Simulation summary

- BaSr2In2O6 [I4mm]: DFT-HSE06 calculated direct band gap 3.06 eV, calculated band-gap energy (incl. SOC) 2.18 eV